| crystal | symmetry | case | functional | remark | result |
|---|---|---|---|---|---|
| alpha-FeSi2 | - | neutral vacant Fe site (Va_Fe), Fe-rich | r²SCAN | - | formation energy before geometry optimization 1.07 eV |
| Sr2CdGeN | P21/m | - | HSE06 | - | V/N 25.1 Å^3/atom |
| Cs7Au5O2 | Immm | - | r2SCAN shifted to the HSE06 gap | - | static refractive index n(0) 2.10; high-frequency dielectric constant ε∞ 4.41; index of refraction n for 589 nm light 2.26; birefringence Δn at long wavelengths 0.047; double refraction for 589 nm light 0.137; direct absorption edge (α = 1 μm⁻¹) 2.50 eV |
| V2IrRh | Cmmm | superlattice period 1 + 1 | WC | - | electronic DOS in a window of about ±0.4 eV centered on the Fermi energy 0.819 states/eV per atom |
| Y2AgAl7 | P-4m2 | - | PBEsol | - | lowest ω_opt(Γ) (< 0 if imaginary) 61.67 cm-1; phonon-limited basal-plane resistivity at 300 K 39.11 μΩ cm; c-axis ρe-ph at 300 K 54.11 μΩ cm; electron-phonon coupling strength λ 0.425; electronic mean free path at T = 300 K 5.607 nm |
| amorphous SiO2–Li2O (66.8 mol% SiO2, 33.2 mol% Li2O) | - | - | r2SCAN+rVV10 | a learned potential made the glass | specific mass 2.34 g cm⁻³ |
| EuNpO4 | R-3m | - | r²SCAN | - | distance between the nearest neptunium and oxygen atoms 2.08 Å; distance between the nearest europium and oxygen atoms 2.39 Å |
| Sc3Sb2Te | P63/mmc | - | r²SCAN | - | electrical resistivity along the a axis at 300 K 20 μΩ cm; resistivity parallel to c at 300 K 140 μΩ cm |
| Zr4SnTe5 | C2/m | - | r2SCAN+rVV10 | - | tellurium 5s occupation number per atom 1.8; EF-referenced center of mass of the occupied Te 5s partial DOS -11.60 eV; tellurium 5p occupation number per atom 4.4; EF-referenced center of mass of the occupied Te 5p partial DOS -3.20 eV |
| BaAuSbTe3 | P21/m | - | r2SCAN+rVV10 | - | CBM effective mass 0.28 m_0 |
| Y2Pd3Al | P63/mmc | - | r²SCAN | - | shear modulus of elasticity 45.1 GPa; Young's modulus (Y) 120 GPa; negative ratio of transverse to axial strain 0.33; volumetric mass density 7.76 g cm⁻³; inverse volume compressibility 116 GPa; A^U 1.4 |
| C11H12O7S | P21/m | - | r2SCAN+rVV10 | - | formation energy from the elements -0.52 eV atom⁻¹ |
| Zr3InN | Pm-3m | - | PBEsol | - | shear modulus of elasticity 10 GPa; Young's modulus (Y) 29 GPa |
| Sc6Ru4FeCo | Pmmm | 1 + 1 superlattice | PET-OMat-S (machine-learned potential) | - | Hill shear modulus 42.35 GPa; Hill Young's modulus EH 112.7 GPa; Poisson's ratio νH in the Hill approximation 0.330; polycrystalline P-wave velocity 4.994 km/s; vt (polycrystal) 2.515 km/s; Debye temperature derived from elastic moduli 331.1 K |
| KCdCl2F | P21/m | - | r2SCAN+rVV10 | - | formation energy from the elements -2.09 eV atom⁻¹ |
| hafnium nitride (100)/single-layer WSSe (S side down) junction | - | - | r2SCAN+rVV10 | - | energy per unit area to separate the interface into unrelaxed slabs 1.38 J m-2; sheet-to-surface distance 2.81 Å; contact work function 2.24 eV; ΔE_vac on adding the sheet 1.57 eV |
| LaAs2 | P21/c | (12-1) slab, La termination above LaAs3, from the bulk band edges | r2SCAN+rVV10 | - | surface EA 3.41 eV |
| Li4Al3NbO8 | P3m1 | - | r²SCAN | - | incompressibility 148 GPa |
| Ca4Cl5F3 | Pm | - | r²SCAN | doubtful: the cell and its end members may not have kept one structure | formation energy referenced to the Pnma phases of CaF2 and CaCl2 35.26 meV atom⁻¹ |
| YbPdPtPb | P4/mmm | superlattice period 2 + 2 | r²SCAN | doubtful: two programs disagree under PBEsol | electronic DOS in a window of about ±0.4 eV centered on the Fermi energy 0.415 states/eV per atom |
| MnInO3 | P63/mmc | - | r2SCAN+U | - | total magnetic moment per atom 0.00 μB/atom |
| Y3NiPt2 | P21/m | - | r²SCAN | metallic, and in good metals electrons carry most of the heat | B/G 3.36; P-wave velocity VP 3.87 km/s; transverse elastic wave velocity vt 1.79 km/s; mean sound velocity vm 2.01 km/s; θD 216 K; minimum lattice thermal conductivity 0.54 W m-1 K-1 |
| BaCaMg | I4mm | - | r²SCAN | - | volumetric mass density 2.63 g cm⁻³ |
| CuMg2IrO6 | P1 | - | r²SCAN | - | distance between the nearest iridium and oxygen atoms 1.90 Å; distance between the nearest copper and oxygen atoms 1.93 Å; distance between the nearest magnesium and oxygen atoms 1.99 Å |
| Sr2FeIrO6 | P21/c | - | r2SCAN+U | - | iron 3d occupation number per atom 5.7; EF-referenced center of mass of the occupied Fe 3d partial DOS -6.44 eV; iridium 5d occupation number per atom 6.3; EF-referenced center of mass of the occupied Ir 5d partial DOS -4.75 eV; oxygen 2p occupation number per atom 5.1; EF-referenced center of mass of the occupied O 2p partial DOS -3.74 eV |
| Sr2Ca2Pt3 | R-3m | - | r²SCAN | - | orbital-resolved DOS at EF for Sr 4d (eV⁻¹ per Sr atom) 0.32; orbital-resolved DOS at EF for Ca 3d (eV⁻¹ per Ca atom) 0.18; orbital-resolved DOS at EF for Pt 5d (eV⁻¹ per Pt atom) 0.083 |
| Zr3C2 | R-3m | - | r²SCAN | metallic, and in good metals electrons carry most of the heat | electronic thermal conductivity κe at 300 K estimated using the Wiedemann-Franz law 33 W m-1 K-1; B/G 2.11; P-wave velocity VP 6.11 km/s; transverse elastic wave velocity vt 3.29 km/s; mean sound velocity vm 3.68 km/s; θD 437 K; minimum lattice thermal conductivity 1.1 W m-1 K-1 |
| CuSeS | P213 | - | r²SCAN | - | volumetric mass density 5.47 g cm⁻³; energy relative to competing phases 58 meV atom⁻¹; cohesive energy 3.26 eV atom⁻¹; density of states at the Fermi energy 0.53 per eV per atom |
| CaBiSbO6 | P-31c | - | r²SCAN | - | zz component of the Ca electric-field-gradient tensor in its principal axis system -0.35 ×10²¹ V/m²; asymmetry parameter of the electric field gradient at Ca 0.00; size of the Ca NMR quadrupolar coupling CQ 0.344 MHz; highest nuclear quadrupole resonance frequency of calcium 0.074 MHz; zz component of the Bi electric-field-gradient tensor in its principal axis system 16.4 ×10²¹ V/m²; asymmetry parameter of the electric field gradient at Bi 0.00 |
| TaVCo | Imma | - | r2SCAN with spin–orbit coupling | - | orbital magnetic moment of cobalt with spins along the b axis 0.063 μB; Co orbital moment for magnetization along the c axis 0.059 μB |
| LiCe(CN2)2 | P21/m | - | r²SCAN | - | CBM effective mass 47.00 m_0 |
| Ta4VFe5 | P4/mmm | - | optB86b-vdW | - | total magnetic moment per atom 0.45 μB/atom |